{"compound": "LiSi", "space_group": "I4_1/a", "system": "hole transport", "method": "r2SCAN with spin–orbit coupling", "remark": "The undoped crystal's own electrons and holes change the coefficient by 10 μV/K or more up to 10¹⁹ per cm³ at 300 K, up to 10²⁰ at 600 K and up to 10²⁰ at 900 K, and the second set's often at heavier doping and lower temperature too. Those values, of which some even have their sign reversed, hang on the gap, and on giving electrons and holes the same relaxation time. r2SCAN usually makes a gap too narrow. HSE06 gives these bands a gap of 0.23 eV", "thermopower S with 1e+18 carriers/cm³ at 900 K [μV/K]": -25, "thermopower S with 1e+19 carriers/cm³ at 900 K [μV/K]": -10, "thermopower S with 1e+20 carriers/cm³ at 900 K [μV/K]": 107, "thermopower S with 1e+21 carriers/cm³ at 900 K [μV/K]": 104}
{"compound": "MnS2", "space_group": "P-3m1", "measured": "MnS2 (hauerite, Pa-3): refractive index 2.69 (single crystal, at 671 nm, lithium light); MnS2 (hauerite, pyrite type, Pa-3): electronic permittivity 6.139 (infrared spectrum)", "method": "r2SCAN+rVV10 shifted to the HSE06 gap", "static refractive index n(0)": 3.79, "high-frequency relative permittivity": 14.3, "n(589 nm)": 4.12, "birefringence in the long-wavelength limit": 0.961, "birefringence Δn at 589 nm": 0.750, "E_onset (direct absorption, α = 1/μm) [eV]": 1.13}